trigonal C2 Si1 Ti1 (P3m1) / PET-OMAD-S (machine-learned potential) / cell volume: 186.0 Å³ / number of atoms in the cell: 16
tetragonal Cd3 Fe1 Ir4 (P4/mmm) / r2SCAN+rVV10 / cell volume (Z = 1): 124.3 Å³ / volume per atom: 15.54 Å³
monoclinic Al1 Cr1 O2 (P2/c) / DFT-PBE / cell volume (8 atoms): 84.24 Å³ / volume per atom: 10.53 Å³
tetragonal Ti1 Zn2 Zr1 (P4mm) / rev-vdW-DF2 / cell volume (4 atoms): 67.99 Å³ / volume per atom: 17.00 Å³
Na3VS3Se (R3m) / vdW-DF3-opt1 / cell volume (hexagonal axes): 940.6 Å³ / number of atoms in the cell: 24
tetragonal Ag1 Ca1 F6 Fe1 (P4₂nm) / r2SCAN+U / cell volume: 264.8 Å³ / number of atoms in the cell: 18 / volume per atom: 14.71 Å³
Hg6S4SeTe (P3m1) / PET-OMat-S (machine-learned potential) / cell volume: 349.9 Å³ / number of atoms in the cell: 12 / volume per atom: 29.16 Å³
orthorhombic Co1 Ge2 Ni1 (Pmn2₁) / SevenNet-l3i5 (machine-learned potential) / cell volume (8 atoms): 107.5 Å³ / volume per atom: 13.43 Å³
Ag6SnBi (P4/mmm) / DFT-PBEsol / cell volume (8 atoms): 151.1 Å³
orthorhombic Ni1 Os1 P2 Ti2 (Pmc2₁) / DFT (r2SCAN) / cell volume: 157.2 Å³ / number of atoms in the cell: 12
monoclinic As6 Mo3 Nb1 (Cm) / DFT (r2SCAN) / cell volume: 355.1 Å³ / number of formula units Z: 2
Li (Im-3m) / DFT (r2SCAN) / cell volume (2 atoms): 42.17 Å³ / volume per atom: 21.08 Å³